Calculations on tetragonal Fe₂B (space group I4/mcm, no. 140) with r2SCAN yield a plasma frequency of 4.38 eV, a v_F,rms of 3.61 ×10⁵ m/s, an interconnect figure of merit ρλ of 11.9 ×10⁻¹⁶ Ω m², a lowest Drude plasma frequency of 4.34 eV, a maximum Drude plasma frequency of 4.47 eV and an electrical resistivity times electron mean free path (ρ·λ) for transport along the best axis of 10.4 ×10⁻¹⁶ Ω m². Calculations on VTi₂ (space group Cmmm, no. 65) with r2SCAN yield a plasma frequency of 3.42 eV, a v_F,rms of 2.52 ×10⁵ m/s, an interconnect figure of merit ρλ of 11.4 ×10⁻¹⁶ Ω m², a lowest Drude plasma frequency of 2.96 eV, a maximum Drude plasma frequency of 3.93 eV and an electrical resistivity times electron mean free path (ρ·λ) for transport along the best axis of 8.01 ×10⁻¹⁶ Ω m². Calculations on Nb4Mn2Si5 (space group Ibam) with r2SCAN yield a plasma frequency of 1.99 eV, a v_F,rms of 2.36 ×10⁵ m/s, an interconnect figure of merit ρλ of 31.9 ×10⁻¹⁶ Ω m², a lowest Drude plasma frequency of 1.21 eV, a maximum Drude plasma frequency of 2.37 eV and an electrical resistivity times electron mean free path (ρ·λ) for transport along the best axis of 23.9 ×10⁻¹⁶ Ω m². With r2SCAN, we obtain for Al₃Fe₂Y (space group Cmcm, no. 63) a plasma frequency of 3.01 eV, a v_F,rms of 4.07 ×10⁵ m/s, an interconnect figure of merit ρλ of 24.7 ×10⁻¹⁶ Ω m², a lowest Drude plasma frequency of 2.82 eV, a maximum Drude plasma frequency of 3.25 eV and an electrical resistivity times electron mean free path (ρ·λ) for transport along the best axis of 22.9 ×10⁻¹⁶ Ω m². With r2SCAN, we obtain for CrCo2ZnC (space group P4/mmm) a plasma frequency of 3.57 eV, a v_F,rms of 2.72 ×10⁵ m/s, an interconnect figure of merit ρλ of 11.9 ×10⁻¹⁶ Ω m², a lowest Drude plasma frequency of 2.44 eV, a maximum Drude plasma frequency of 5.12 eV and an electrical resistivity times electron mean free path (ρ·λ) for transport along the best axis of 5.86 ×10⁻¹⁶ Ω m². With r2SCAN, we obtain for TaV2Mo (space group P4/mmm) a plasma frequency of 5.94 eV, a v_F,rms of 4.10 ×10⁵ m/s, an interconnect figure of merit ρλ of 6.17 ×10⁻¹⁶ Ω m², a lowest Drude plasma frequency of 4.88 eV, a maximum Drude plasma frequency of 6.40 eV and an electrical resistivity times electron mean free path (ρ·λ) for transport along the best axis of 5.28 ×10⁻¹⁶ Ω m². Calculations on ScMgIn6 (space group P4/mmm) with r2SCAN yield a plasma frequency of 6.44 eV, a v_F,rms of 8.57 ×10⁵ m/s, an interconnect figure of merit ρλ of 10.7 ×10⁻¹⁶ Ω m², a lowest Drude plasma frequency of 6.37 eV, a maximum Drude plasma frequency of 6.47 eV and an electrical resistivity times electron mean free path (ρ·λ) for transport along the best axis of 10.7 ×10⁻¹⁶ Ω m². Calculations on Ga₄Sc₃Ge₂ (space group P-62m, no. 189) with r2SCAN yield a plasma frequency of 2.83 eV, a v_F,rms of 3.71 ×10⁵ m/s, an interconnect figure of merit ρλ of 23.5 ×10⁻¹⁶ Ω m², a lowest Drude plasma frequency of 2.31 eV, a maximum Drude plasma frequency of 3.05 eV and an electrical resistivity times electron mean free path (ρ·λ) for transport along the best axis of 20.4 ×10⁻¹⁶ Ω m². With r2SCAN, we obtain for AgCuPd₁₄ (space group Amm2, no. 38) a plasma frequency of 5.09 eV, a v_F,rms of 3.80 ×10⁵ m/s, an interconnect figure of merit ρλ of 8.90 ×10⁻¹⁶ Ω m², a lowest Drude plasma frequency of 4.52 eV, a maximum Drude plasma frequency of 5.52 eV and an electrical resistivity times electron mean free path (ρ·λ) for transport along the best axis of 7.59 ×10⁻¹⁶ Ω m². Calculations on Cu₃Sc (space group Pm-3n, no. 223) with r2SCAN yield a plasma frequency of 2.46 eV, a v_F,rms of 8.21 ×10⁵ m/s and an interconnect figure of merit ρλ of 66.7 ×10⁻¹⁶ Ω m². Calculations on SnAg₄Sr₂Ge₃ (space group P-4m2, no. 115) with r2SCAN yield a plasma frequency of 5.03 eV, a v_F,rms of 7.41 ×10⁵ m/s, an interconnect figure of merit ρλ of 14.8 ×10⁻¹⁶ Ω m², a lowest Drude plasma frequency of 4.34 eV, a maximum Drude plasma frequency of 5.35 eV and an electrical resistivity times electron mean free path (ρ·λ) for transport along the best axis of 13.1 ×10⁻¹⁶ Ω m². With r2SCAN, we obtain for Al₃NiMg (space group P2₁/m, no. 11) a plasma frequency of 5.81 eV, a v_F,rms of 7.91 ×10⁵ m/s, an interconnect figure of merit ρλ of 12.2 ×10⁻¹⁶ Ω m², a lowest Drude plasma frequency of 4.78 eV, a maximum Drude plasma frequency of 6.60 eV and an electrical resistivity times electron mean free path (ρ·λ) for transport along the best axis of 9.52 ×10⁻¹⁶ Ω m². Calculations on Ca₆P₃O (space group Cmc2₁, no. 36) with r²SCAN+rVV10 yield a plasma frequency of 1.54 eV, a v_F,rms of 2.73 ×10⁵ m/s, an interconnect figure of merit ρλ of 62.8 ×10⁻¹⁶ Ω m², a lowest Drude plasma frequency of 1.08 eV, a maximum Drude plasma frequency of 2.05 eV and an electrical resistivity times electron mean free path (ρ·λ) for transport along the best axis of 38.5 ×10⁻¹⁶ Ω m². With r2SCAN, we obtain for PtRuHf₂ (space group Cmcm, no. 63) a plasma frequency of 3.27 eV, a v_F,rms of 5.18 ×10⁵ m/s, an interconnect figure of merit ρλ of 25.3 ×10⁻¹⁶ Ω m², a lowest Drude plasma frequency of 1.74 eV, a maximum Drude plasma frequency of 4.24 eV and an electrical resistivity times electron mean free path (ρ·λ) for transport along the best axis of 15.8 ×10⁻¹⁶ Ω m². With r2SCAN, we obtain for W₅VNb₄ (space group P4/mmm, no. 123) a plasma frequency of 7.53 eV, a v_F,rms of 7.42 ×10⁵ m/s, an interconnect figure of merit ρλ of 7.14 ×10⁻¹⁶ Ω m², a lowest Drude plasma frequency of 6.76 eV, a maximum Drude plasma frequency of 7.88 eV and an electrical resistivity times electron mean free path (ρ·λ) for transport along the best axis of 6.47 ×10⁻¹⁶ Ω m². Calculations on ScNiCu (space group Cmcm) with r2SCAN yield a plasma frequency of 4.21 eV, a v_F,rms of 3.81 ×10⁵ m/s, an interconnect figure of merit ρλ of 11.4 ×10⁻¹⁶ Ω m², a lowest Drude plasma frequency of 3.71 eV, a maximum Drude plasma frequency of 4.45 eV and an electrical resistivity times electron mean free path (ρ·λ) for transport along the best axis of 9.60 ×10⁻¹⁶ Ω m². Calculations on Sc2HfTaC4 (space group P2/m) with r2SCAN yield a plasma frequency of 4.89 eV, a v_F,rms of 6.06 ×10⁵ m/s, an interconnect figure of merit ρλ of 12.9 ×10⁻¹⁶ Ω m², a lowest Drude plasma frequency of 4.78 eV, a maximum Drude plasma frequency of 4.95 eV and an electrical resistivity times electron mean free path (ρ·λ) for transport along the best axis of 12.6 ×10⁻¹⁶ Ω m². Calculations on Zn₂Cu₂Mg (space group R-3m, no. 166) with r2SCAN yield a plasma frequency of 8.47 eV, a v_F,rms of 13.3 ×10⁵ m/s, an interconnect figure of merit ρλ of 9.23 ×10⁻¹⁶ Ω m², a lowest Drude plasma frequency of 7.33 eV, a maximum Drude plasma frequency of 8.99 eV and an electrical resistivity times electron mean free path (ρ·λ) for transport along the best axis of 8.28 ×10⁻¹⁶ Ω m². Calculations on MgAg6Sn (space group P4/mmm) with r2SCAN yield a plasma frequency of 7.19 eV, a v_F,rms of 11.1 ×10⁵ m/s, an interconnect figure of merit ρλ of 11.0 ×10⁻¹⁶ Ω m², a lowest Drude plasma frequency of 7.04 eV, a maximum Drude plasma frequency of 7.47 eV and an electrical resistivity times electron mean free path (ρ·λ) for transport along the best axis of 10.3 ×10⁻¹⁶ Ω m². Calculations on Sc6Cu5Au (space group Cmmm) with r2SCAN yield a plasma frequency of 4.35 eV, a v_F,rms of 4.54 ×10⁵ m/s, an interconnect figure of merit ρλ of 12.6 ×10⁻¹⁶ Ω m², a lowest Drude plasma frequency of 4.10 eV, a maximum Drude plasma frequency of 4.70 eV and an electrical resistivity times electron mean free path (ρ·λ) for transport along the best axis of 11.3 ×10⁻¹⁶ Ω m². Calculations on AlAuAgMg (space group F-43m, no. 216) with r2SCAN yield a plasma frequency of 7.85 eV, a v_F,rms of 13.2 ×10⁵ m/s and an interconnect figure of merit ρλ of 10.9 ×10⁻¹⁶ Ω m². Calculations on SnPtLaH₂ (space group P6₃/mmc, no. 194) with r2SCAN yield a plasma frequency of 4.20 eV, a v_F,rms of 6.82 ×10⁵ m/s, an interconnect figure of merit ρλ of 19.7 ×10⁻¹⁶ Ω m², a lowest Drude plasma frequency of 3.38 eV, a maximum Drude plasma frequency of 5.48 eV and an electrical resistivity times electron mean free path (ρ·λ) for transport along the best axis of 12.3 ×10⁻¹⁶ Ω m². With r2SCAN, we obtain for Sc₄CSe₂ (space group Cmmm, no. 65) a plasma frequency of 2.98 eV, a v_F,rms of 3.25 ×10⁵ m/s, an interconnect figure of merit ρλ of 19.4 ×10⁻¹⁶ Ω m², a lowest Drude plasma frequency of 2.15 eV, a maximum Drude plasma frequency of 4.00 eV and an electrical resistivity times electron mean free path (ρ·λ) for transport along the best axis of 11.3 ×10⁻¹⁶ Ω m². With r2SCAN, we obtain for GaPdAc (space group P-6m2, no. 187) a plasma frequency of 4.87 eV, a v_F,rms of 5.78 ×10⁵ m/s, an interconnect figure of merit ρλ of 12.9 ×10⁻¹⁶ Ω m², a lowest Drude plasma frequency of 4.51 eV, a maximum Drude plasma frequency of 5.04 eV and an electrical resistivity times electron mean free path (ρ·λ) for transport along the best axis of 11.8 ×10⁻¹⁶ Ω m². Calculations on AuAg₂Te₃ (space group Immm, no. 71) with r2SCAN yield a plasma frequency of 5.89 eV, a v_F,rms of 8.24 ×10⁵ m/s, an interconnect figure of merit ρλ of 12.1 ×10⁻¹⁶ Ω m², a lowest Drude plasma frequency of 5.08 eV, a maximum Drude plasma frequency of 6.50 eV and an electrical resistivity times electron mean free path (ρ·λ) for transport along the best axis of 10.2 ×10⁻¹⁶ Ω m². With r2SCAN, we obtain for AgPtPd (space group P3m1, no. 156) a plasma frequency of 6.45 eV, a v_F,rms of 4.87 ×10⁵ m/s, an interconnect figure of merit ρλ of 7.05 ×10⁻¹⁶ Ω m², a lowest Drude plasma frequency of 5.26 eV, a maximum Drude plasma frequency of 6.97 eV and an electrical resistivity times electron mean free path (ρ·λ) for transport along the best axis of 5.91 ×10⁻¹⁶ Ω m². With r2SCAN, we obtain for Ga₃RhHf₄ (space group Pmm2, no. 25) a plasma frequency of 3.45 eV, a v_F,rms of 4.06 ×10⁵ m/s, an interconnect figure of merit ρλ of 17.5 ×10⁻¹⁶ Ω m², a lowest Drude plasma frequency of 2.14 eV, a maximum Drude plasma frequency of 4.11 eV and an electrical resistivity times electron mean free path (ρ·λ) for transport along the best axis of 12.8 ×10⁻¹⁶ Ω m². With r2SCAN, we obtain for Al₄Ga₃PdLa₂ (space group P-4m2, no. 115) a plasma frequency of 2.74 eV, a v_F,rms of 4.15 ×10⁵ m/s, an interconnect figure of merit ρλ of 30.0 ×10⁻¹⁶ Ω m², a lowest Drude plasma frequency of 1.90 eV, a maximum Drude plasma frequency of 3.08 eV and an electrical resistivity times electron mean free path (ρ·λ) for transport along the best axis of 24.6 ×10⁻¹⁶ Ω m². With r2SCAN, we obtain for La2AgMnSe5 (space group Cmcm) a plasma frequency of 1.53 eV, a v_F,rms of 2.82 ×10⁵ m/s, an interconnect figure of merit ρλ of 64.8 ×10⁻¹⁶ Ω m², a lowest Drude plasma frequency of 1.04 eV, a maximum Drude plasma frequency of 2.00 eV and an electrical resistivity times electron mean free path (ρ·λ) for transport along the best axis of 41.1 ×10⁻¹⁶ Ω m². With r2SCAN, we obtain for cubic Al₃Ti a plasma frequency of 6.05 eV, a v_F,rms of 6.37 ×10⁵ m/s and an interconnect figure of merit ρλ of 9.38 ×10⁻¹⁶ Ω m². Calculations on Bi₂Au₂Mg₅ (space group Cmce, no. 64) with r2SCAN yield a plasma frequency of 3.46 eV, a v_F,rms of 5.66 ×10⁵ m/s, an interconnect figure of merit ρλ of 25.4 ×10⁻¹⁶ Ω m², a lowest Drude plasma frequency of 3.26 eV, a maximum Drude plasma frequency of 3.76 eV and an electrical resistivity times electron mean free path (ρ·λ) for transport along the best axis of 23.1 ×10⁻¹⁶ Ω m². With r2SCAN, we obtain for HfGa2Al6 (space group C2/m) a plasma frequency of 5.75 eV, a v_F,rms of 7.87 ×10⁵ m/s, an interconnect figure of merit ρλ of 12.8 ×10⁻¹⁶ Ω m², a lowest Drude plasma frequency of 4.80 eV, a maximum Drude plasma frequency of 6.61 eV and an electrical resistivity times electron mean free path (ρ·λ) for transport along the best axis of 10.4 ×10⁻¹⁶ Ω m².